First-principles data

| formula | space group | case | experimental value | theory | remark | result |
|---|---|---|---|---|---|---|
| Sn1 Te2 | - | freestanding sheet, 180°-twisted bilayer, Te-on-Te stacking | - | RPBE+D3 | doubtful | average DOS within approximately ±0.2 eV of the Fermi level 0.452 states/eV per atom |
| MgCu2-type ZrW₂ | - | - | - | PBEsol | - | Poisson's ratio (Voigt–Reuss–Hill average) 0.325; speed of sound (longitudinal, polycrystalline) 4.992 km s⁻¹; shear sound speed (polycrystalline) 2.540 km s⁻¹; elastic Debye temperature θ_D 322.4 K |
| Ga1 Ni1 Ti1 | #189 | - | - | PBE | - | volumetric mass density 6.98 g/cm³; energy relative to the most stable decomposition products -35 meV/atom; cohesive energy of the solid 4.77 eV per atom; DOS(E_F) 0.75 per eV per atom |
| rhombohedral YOCl | - | - | - | r2SCAN+rVV10 | - | area-normalized exfoliation energy 12.9 meV/Å² |
| zinc-blende ZnS | #216 | - | hole mass = 0.59 m_e (zincblende, 300 K) | r2SCAN | - | maximum eigenvalue of the hole effective-mass tensor 0.775 m_e; energy separation to the next band at the valence band maximum 0.00 eV |
| Ca1 Pa1 Pt4 | #107 | - | - | r2SCAN | - | formation energy from the elements -0.97 eV per atom |
| B3 C1 P3 Si1 | #156 | - | - | r2SCAN | - | volume per atom 11.4 Å³/atom |
| Ag1 Mg3 | - | thin film exposing the (0001) face, roughly 12 Å in thickness, outermost Ag sites occupied by Cd | - | PBE | - | calculated E_g 0.00 eV |
| Sn1 Zr1 | #216 | - | - | an independent-particle absorption spectrum (r2SCAN+rVV10, shifted to G0W0's gap) | - | birefringence at 1064 nm 0.000; refractive index at 1064 nm 4.51; calculated energy of the absorption threshold above the fundamental gap 0.03 eV |
| KPb3SbTe5 | R3m | - | - | derived from perturbation theory for the dielectric response (r2SCAN) | - | maximum principal refractive index n_max 4.48; mean Born effective charge Z* of antimony 6.86 e |
| zinc-blende SiGe | #216 | (001) biaxial strain, ε = -0.5% | - | GLLB-SC | - | direction-averaged hole mass m_h (harmonic mean) 0.169 m_e |
| Au3 F6 Li2 | #12 | - | - | PBE | - | volumetric mass density 7.341 g/cm³; mean nearest-neighbour (NN) spacing 1.941 Å; lattice constant a 6.137 Å; lattice parameter b 5.686 Å; lattice constant c 9.423 Å; lattice parameter β (conventional cell) 98.51 ° |